formula, space group, theory, calculated least direct gap by G0W0 with spin-orbit coupling [eV], calculated excess of the least direct gap over the band gap by G0W0 with spin-orbit coupling [eV]
PbCs2Ge, #5, G0W0@r2SCAN (with r2SCAN's spin-orbit coupling added), 1.69, 0.05
ZrPbO4, #88, G0W0@r2SCAN (with r2SCAN's spin-orbit coupling added), 3.12, 0.00
InAsS3, #36, G0W0@r2SCAN (with r2SCAN's spin-orbit coupling added), 2.07, 0.55
Tl4SnS4, P2/m, G0W0@r2SCAN (with r2SCAN's spin-orbit coupling added), 1.73, 0.40